First-principles data

With r2SCAN+rVV10, we obtain for Th3HfO8 (Pm-3m) an elastic shear modulus of 90 GPa and a Young modulus of 238 GPa. Calculations on triclinic Mg2ScWO6 (#1) with r2SCAN+U yield an elastic shear modulus of 86.7 GPa, a Young modulus of 223 GPa, a Poisson's ratio of 0.29, a ρ of 5.67 g/cm³, a B of 173 GPa and a universal anisotropy index A^U of 0.05.